Compound & Space group & Method & Root mean square atomic displacement (O, ∥ c, 298 K) [Å] & Root mean square atomic displacement (O, ⊥ c, 298 K) [Å] \\
\hline
tetragonal MoZrGaO6 & P42nm, #102 & r2SCAN+U & 0.071 & 0.078 \\